a fit to the RPA's screening (on r²SCAN's bands) run on Ag2CdSiTeSe3 in Cm finished: inverse range of the screening = 1.20 Å⁻¹
r²SCAN+rVV10 run on CePt2B2C in I4/mmm finished: formation energy = -0.71 eV/atom
LDA run on In5Ga3As4Sb4 in P1, neutral As-on-Ga antisite (site 2 of 3), 32-atom cell, from the pure elements (remark: doubtful: it includes the strain energy of another functional's geometry) finished: formation energy = 1.24 eV
r²SCAN with HSE06 band edges run on Cu2CdGeSe2S2 in C2, substitutional N on the Se site, Δμ at the growth limit of lowest defect ΔHf finished: formation energy with Fermi level in mid gap = 2.75 eV
r2SCAN run on Cu3Ir4Sn2 intermetallic in P-3m1 finished: density of states within about 0.2 eV of the Fermi level = 0.546 states/eV per atom
r2SCAN run on AgCNH2S2 in I-42d finished: electrons per atom (filled shells, H 1s) = 0.5, band centre from the valence band top (filled shells, H 1s) = -8.68 eV, electrons per atom (filled shells, S 3p) = 4.4, band centre from the valence band top (filled shells, S 3p) = -2.64 eV
r²SCAN+rVV10 run on copper zinc tin arsenide (CuZnSn2As4) in I-4 finished: mean Bader basin volume (Cu) = 15.7 Å³, mean Bader basin volume (Zn) = 16.1 Å³, mean Bader basin volume (Sn) = 24.7 Å³, mean Bader basin volume (As) = 28.1 Å³
a dielectric-dependent hybrid+SOC run on KTaO3/La0.5Y0.5Al0.25Sc0.75O3 on PrScO3(001) finished: hole barrier from the first layer into the second = 0.006 eV, computed first layer's gap = 3.677 eV, computed second layer's gap = 6.289 eV
r²SCAN+U shifted to the HSE06 gap run on Na2Fe(HPO3)2 in Pnma finished: refractive index at 589 nm (along a) = 1.63, refractive index at 589 nm (along b) = 1.64, refractive index at 589 nm (along c) = 1.63
r2SCAN run on calcium zirconium nickel silicide (CaZrNi2Si2) in P-3m1 finished: bulk modulus = 97 GPa
HSE06@PBE run on ordered Sn0.75Ge0.25O2 in Pmmm, biaxially strained by +0.5% in the (010) plane finished: computed band gap = 2.51 eV
r2SCAN run on SrAlF6 in Fm-3m, on the lattice of CaAlF6 finished: mean distance to the nearest neighbour = 1.817 Å, mean distance from the Sr site to its 6 nearest neighbours = 2.286 Å
r²SCAN+SOC run on Sr3NbAs3O in Pnma finished: valence spin splitting = 0.00 meV, valence spin splitting coefficient α = 0.00 eV Å, conduction spin splitting = 0.00 meV, conduction spin splitting coefficient α = 0.00 eV Å
r2SCAN run on Ac2NpPuN6 in P21/c finished: energy above hull = 2 meV/atom, cohesive energy = 5.76 eV/atom, density = 10.82 g/cm³, formation energy with spin-orbit coupling = -1.475 eV/atom
r2SCAN run on CaY intermetallic in P4/nmm finished: density = 2.82 g/cm³
r²SCAN with HSE06 band edges run on barium molybdenum oxide (BaMoO4) in P2_1/m, substitutional F on the O site, Wyck. 2e, frac. coords [0.36, 0.25, 0.01] (remark: further charges may be stable) finished: zero phonon line (hole capture at charge 0) = 4.04 eV, relaxation energy (hole capture at charge 0) = 1.15 eV, mean phonon energy (hole capture at charge 0) = 71 meV, classical barrier to nonradiative capture (hole capture at charge 0) = 1.81 eV, emission peak if radiative (hole capture at charge 0) = 2.89 eV, emission width at 300 K (hole capture at charge 0) = 0.72 eV
r²SCAN with HSE06 band edges run on Al4CO4 in Cmc2_1, interstitial H, Δμ at the growth limit of lowest defect ΔHf finished: formation energy with Fermi level in mid gap = 1.16 eV
r2SCAN run on SrMgRh2Ga2 intermetallic in P-3m1 finished: states at the Fermi level per eV per atom of its element (Sr 4d) = 0.32, states at the Fermi level per eV per atom of its element (Rh 4d) = 0.29, states at the Fermi level per eV per atom of its element (Ga 4s) = 0.048, states at the Fermi level per eV per atom of its element (Ga 4p) = 0.44
r2SCAN run on Rb3Lu(BO3)2 in P-3m1 finished: electron mass (in the ab plane) = 0.66 m_e, electron mass (along c) = 0.42 m_e
PET-OMat-S (machine-learned potential) run on Cs2NaScCl6 double perovskite, at the lattice parameters of Cs2NaTbCl6 finished: bulk modulus = 12 GPa
r2SCAN run on yttrium aluminum germanide (YAl2Ge2) in P-3m1 finished: reflectance (450 nm) = 46 %, reflectance (550 nm) = 44 %, reflectance (633 nm) = 43 %, reflectance (650 nm) = 43 %
HSE06 run on brackebuschite (Pb2MnV2O8(OH)) finished: sizes of the largest moments within atomic spheres (Mn) = 3.32 μB
r2SCAN run on vanadium nickel hydride (V2NiH6) in P2_1/m finished: largest atomic moment = 1.38 μB, magnetisation = 0.00 T, size of the spin polarisation at Fermi level = 0.00 %
vdW-DF3-opt2 run on Hf2VMo2 intermetallic in R-3m, uniaxial strain ε = +2.4% along [11-20] finished: density of states within about 0.2 eV of the Fermi level = 1.124 states/eV per atom
r²SCAN+rVV10 run on rubidium lithium yttrium antimonide (Rb2LiYSb2) in Ibam finished: quadrupole coupling size (Sb) = 148 MHz, highest NQR line (Sb) = 43.8 MHz
r2SCAN run on YZr11 intermetallic in P6/mmm finished: shear modulus = 33.5 GPa, Young's modulus = 88.6 GPa, Poisson ratio = 0.32, density = 6.28 g/cm³, hydrostatic bulk modulus = 82.9 GPa, universal anisotropy index = 0.48
HSE06 run on Sr6Bi2AsP in P2_1/c finished: computed least direct gap = 1.13 eV, computed band gap with spin-orbit coupling = 0.84 eV, computed least direct gap with spin-orbit coupling = 0.84 eV
r2SCAN run on zinc manganese selenide (Zn2MnSe3) in Cc finished: largest spin moment within a sphere = 4.26 μB, best other order less best altermagnet = -1.8 meV per magnetic atom
r2SCAN run on ScPt3In2 in Cmmm finished: interband ε2 (3 eV) = 13, interband ε2 (5 eV) = 10
r2SCAN run on strontium lanthanum platinum germanide (SrLaPt2Ge4) in Amm2 finished: states at the Fermi level per eV per atom of its element (Sr 4d) = 0.29, states at the Fermi level per eV per atom of its element (La 5d) = 0.48, states at the Fermi level per eV per atom of its element (La 4f) = 0.089, states at the Fermi level per eV per atom of its element (Pt 5d) = 0.25, states at the Fermi level per eV per atom of its element (Ge 4s) = 0.065, states at the Fermi level per eV per atom of its element (Ge 4p) = 0.30
r²SCAN+U+rVV10 run on indium titanium bromide (InTi2Br8) in C2/m finished: magnetic moment = 0.00 μB/atom
r²SCAN with HSE06 band edges run on Sr3Ta6Si4O26 in P-62m, Fe on Ta's site (remark: further charges may be stable) finished: emission width at 300 K (electron capture at charge -1) = 0.84 eV